Simulation summary

According to r2SCAN+rVV10, RbAgYBr$_6$ [C2, monoclinic] has a hole mass (along b) of 3.2 m_e, a hole mass (at 11° from [101]) of 12 m_e and a hole mass (at 9° from [10−1]) of 41 m_e.
According to DFT (r2SCAN), CaAu6Si2 [P4/mmm] has a states at the Fermi level of 0.28 per eV per atom.
According to DFT (PBEsol), ordered Ni$_3$Te$_{1.5}$Se$_{0.5}$ [R3, rhombohedral] has a lowest optical phonon at the zone centre (negative if imaginary) of 104.0 cm⁻¹.
At the DFT (r2SCAN) level, TiW7 [P4/mmm] shows a rms displacement along one axis at 298 K (Ti) of 0.053 Å and a rms displacement along one axis at 298 K (W) of 0.047 Å.
At the DFT (r2SCAN) level, Hf3Zr2NbN6 [C2/m] shows an electrons per atom (filled shells, Hf 5d) of 2.3, a band centre from the Fermi level (filled shells, Hf 5d) of -5.17 eV, an electrons per atom (filled shells, Zr 4d) of 2.5, a band centre from the Fermi level (filled shells, Zr 4d) of -4.42 eV, an electrons per atom (filled shells, Nb 4d) of 3.8 and a band centre from the Fermi level (filled shells, Nb 4d) of -3.30 eV.
According to DFT (r2SCAN), ordered Hf$_{0.5}$Ti$_{1.5}$Sb [Pmc2$_1$, orthorhombic] has a states at the Fermi level per eV per atom of its element (Hf 5d) of 0.57, a states at the Fermi level per eV per atom of its element (Ti 3d) of 1.04, a states at the Fermi level per eV per atom of its element (Sb 5s) of 0.007 and a states at the Fermi level per eV per atom of its element (Sb 5p) of 0.060.
At the r2SCAN+rVV10 level, ScSbSe$_3$ [P2$_1$/m, monoclinic] shows a bulk modulus of 33 GPa.
Measurements on ZnSe (F-43m) find a bulk modulus of 61.8 GPa. At the DFT (r2SCAN) level, 6H-ZnSe [P63mc] shows a highest mode slope of 4.4 cm-1/GPa, a highest mode Gruneisen parameter of 1.18, a least Gruneisen parameter of modes from 50 cm-1 of -1.3 and a bulk modulus of 65 GPa.
According to DFT (r2SCAN), AgHf$_2$TeO$_8$ [Cmmm, orthorhombic] (at a temperature of 600 K) has a cubic forces at classical thermal displacements percent of harmonic of 19, a four phonon percent of heat carrying phonons scattering of 10 and a tunnelling percent of conductivity of 9.
At the DFT (r2SCAN) level, Sr2PtGa4Sn2 [I4/mmm] shows a plasma frequency of 4.17 eV, a rms Fermi velocity of 7.19 ×10⁵ m/s, a resistivity times mean free path of 21.7 ×10⁻¹⁶ Ω m², a lowest plasma frequency of 4.11 eV, a highest plasma frequency of 4.28 eV and a resistivity times mean free path along best axis of 20.1 ×10⁻¹⁶ Ω m².
At the DFT (r2SCAN) level, CuAl5Se8 [C2] shows a bulk over shear modulus of 1.67, a longitudinal sound speed of 4.45 km/s, a transverse sound speed of 2.57 km/s, a mean sound speed of 2.85 km/s, a Debye temperature of 295 K and a minimum lattice thermal conductivity of 0.64 W/(m K).
At the r2SCAN shifted to the HSE06 gap level, K$_3$MnCrO$_8$ [R3m, rhombohedral] shows a refractive index at long wavelengths of 2.01, an electronic permittivity of 4.04, a refractive index at 589 nm of 2.30, a birefringence at long wavelengths of 0.096, a birefringence at 589 nm of 0.491 and an onset of direct absorption at 1 per μm of 2.18 eV.
At the DFT (r2SCAN) level, molybdenum triboride (MoB$_3$) [R$\bar{3}$m, rhombohedral] shows a quadrupole coupling size (B) of 0.698 MHz and a highest NQR line (B) of 0.352 MHz.
At the r2SCAN+U level, alpha-ferrous sulfate shows a mean Bader basin volume (Fe) of 10.5 Å³, a mean Bader basin volume (S) of 3.4 Å³ and a mean Bader basin volume (O) of 14.4 Å³.
According to r2SCAN+U, SrCa2CoF8 [P2/m] has a mean Bader charge (Sr) of 1.71 e, a mean Bader charge (Ca) of 1.69 e, a mean Bader charge (Co) of 1.57 e and a mean Bader charge (F) of -0.83 e.
At the DFT (r2SCAN) level, NiAs-type IrSn shows a highest phonon energy of 25 meV.
At the r2SCAN+rVV10 level, amorphous Ge$_{24}$As$_{30}$Se$_{20}$S$_{26}$ (at.%) (remark: a learned potential made the glass; this method failed its lab check; its conductivities tend to be low) shows a Allen-Feldman thermal conductivity (600 K) of 0.165 W/(m K).
At the DFT (r2SCAN) level, CaAu2Ga [P63/mmc] shows a nearest neighbours (Au–Ga) of 2.72 Å and a nearest neighbours (Ca–Au) of 3.04 Å.
At the DFT (PBEsol) level, Hf$_3$ScAg$_4$ [I4mm, tetragonal] shows a lowest optical phonon at the zone centre (negative if imaginary) of 68.61 cm⁻¹.
At the DFT (r2SCAN) level, Pt$_2$RhSn [P4/mmm, tetragonal] shows a phonon energy below which half of the resistivity at 77 K lies of 11 meV.
At the DFT (r2SCAN) level, ScMnSi2 [Pbam] shows a nearest neighbours (Mn–Si) of 2.37 Å, a nearest neighbours (Si–Si) of 2.38 Å and a nearest neighbours (Sc–Si) of 2.73 Å.
According to r2SCAN+rVV10, C$_{24}$H$_{32}$CoN$_{10}$O$_{10}$ [P$\bar{1}$, triclinic] has a magnetisation of 0.051 T.
At the r2SCAN+rVV10 level, CrMoO5 [P-1] shows a density of 4.09 g/cm³ and a cohesive energy of 5.49 eV/atom.
At the hybrid DFT (HSE06) level, tetragonal HfO6SnZr [I4mm, tetragonal] shows a calculated band gap of 2.97 eV.